DFT results

Formula	Theory	Remark	Hole barrier [eV]
Sb(0001)–monolayer BiOBr interface	r²SCAN+rVV10 with HSE06 band edges	this method failed a lab check: a barrier's change between two contacts, against spectra	3.25
Zr0.6Si0.4O2 deposited on 4H-SiC	r²SCAN with hybrid band edges	a learned potential made the glass	2.57
Lu0.7Si0.3O1.65 deposited on GaN	r²SCAN with hybrid band edges	a learned potential made the glass	1.089
Sr0.7Al0.3O1.15 deposited on 4H-SiC	r²SCAN with hybrid band edges	a learned potential made the glass	1.852
film of crystalline Hf3ZrN4 on ZrO2, with 2 O/nm² at the interface	r²SCAN with HSE06 band edges	a learned potential made the glass; doubtful	4.119
Pnma ZrGe(010) on R-3m Bi2Se3(0001)	r²SCAN+rVV10 with HSE06 band edges	this method failed a lab check: a barrier's change between two metals on one substrate	0.843
film of crystalline TiWN2 on ZrO2, with 2 O/nm² at the interface	r²SCAN with HSE06 band edges	a learned potential made the glass; doubtful	3.854
film of Pt3Ru on HfSiO4	r²SCAN with HSE06 band edges	a learned potential made the glass; doubtful	3.308
amorphous Ta0.8Al0.2O2.3 on 4H-SiC	r²SCAN with hybrid band edges	a learned potential made the glass	2.276
film of crystalline TaZn on HfO2, with 7 O/nm² at the interface	r²SCAN with HSE06 band edges	a learned potential made the glass; doubtful	3.88
Ca0.7Al0.3O0.99N0.11 deposited on GaN	r²SCAN with hybrid band edges	a learned potential made the glass	0.115
La0.8Sc0.2O1.09N0.27 deposited on GaN	r²SCAN with hybrid band edges	a learned potential made the glass	-0.624
Y0.9Al0.1O1.5 deposited on GaN	r²SCAN with hybrid band edges	a learned potential made the glass	1.171
film of Mo3Pt on Al2O3	r²SCAN with HSE06 band edges	a learned potential made the glass; doubtful	4.16
film of Pb3Ta on Al2O3	r²SCAN with HSE06 band edges	a learned potential made the glass; doubtful	4.175
GaO0.91N0.39 deposited on 4H-SiC	r²SCAN with hybrid band edges	a learned potential made the glass	1.415
film of crystalline Nb3YC4 on HfSiO4, with 7 O/nm² at the interface	r²SCAN with HSE06 band edges	a learned potential made the glass; doubtful	4.655
film of Ta3Ir on ZrO2	r²SCAN with HSE06 band edges	a learned potential made the glass; doubtful	3.933
AlMo on amorphous HfO2	r²SCAN with HSE06 band edges	a learned potential made the glass; doubtful	4.18
film of crystalline AlRe on HfO2	r²SCAN with HSE06 band edges	a learned potential made the glass; doubtful	3.809
film of Bi3Ta on ZrO2	r²SCAN with HSE06 band edges	a learned potential made the glass; doubtful	3.75
crystalline Cu3Mo on amorphous ZrO2 with 7 O/nm² between them	r²SCAN with HSE06 band edges	a learned potential made the glass; doubtful	3.138
crystalline Mo3ZrC4 on amorphous ZrO2	r²SCAN with HSE06 band edges	a learned potential made the glass; doubtful	3.865
Ag3Ru on amorphous Al2O3	r²SCAN with HSE06 band edges	a learned potential made the glass; doubtful	4.168